Computed values

According to r²SCAN shifted to the HSE06 gap, CaZn₂P₂ (space group #164) has a static index of refraction (electronic only) of 3.02, a high-frequency dielectric constant of 9.12, an index of refraction at 589 nm of 3.38, a birefringence Δn at long wavelengths of 0.002, a birefringence at 589 nm of 0.015 and a direct absorption edge (α = 1 μm⁻¹) of 2.62 eV.

According to r²SCAN shifted to the HSE06 gap, NaTbSiS₄ (space group #11) has a static index of refraction (electronic only) of 2.21, a high-frequency dielectric constant of 4.86, an index of refraction at 589 nm of 2.29, a birefringence Δn at long wavelengths of 0.072, a birefringence at 589 nm of 0.086 and an Abbe number of 20.

At the r²SCAN+rVV10 shifted to the HSE06 gap level, C₁₃H₁₀N₂O₆S (space group #2) shows a static index of refraction (electronic only) of 1.84, a high-frequency dielectric constant of 3.38, an index of refraction at 589 nm of 1.91, a birefringence Δn at long wavelengths of 0.231, a birefringence at 589 nm of 0.238 and an Abbe number of 13.

According to r²SCAN+U shifted to the HSE06 gap, Mg2MnSbO6 (space group P21/m) has a static index of refraction (electronic only) of 1.98, a high-frequency dielectric constant of 3.92, an index of refraction at 589 nm of 2.04, a birefringence Δn at long wavelengths of 0.128, a birefringence at 589 nm of 0.170 and a direct absorption edge (α = 1 μm⁻¹) of 3.05 eV.